P21 HfZrO4(10-2) on Fm-3m CoSi2(110) | r2SCAN+rVV10 (remark: an idealized interface; this method failed its lab check) | inverse interface capacitance (electronic and ionic response): 0.7 m²/F | ΔEOT (relaxed ions): 0.3 Å
monoclinic HfZrO4(102)/fcc Au(111) interface | r2SCAN+rVV10 (remark: an idealized interface; this method failed its lab check) | inverse interface capacitance (electronic and ionic response): 1.6 m²/F | ΔEOT (relaxed ions): 0.6 Å
Fm-3m BaF2(111) on monolayer ZrS2 | r2SCAN+rVV10 (remark: an idealized interface; this method failed its lab check) | inverse interface capacitance (electronic and ionic response): 5.4 m²/F | ΔEOT (relaxed ions): 1.8 Å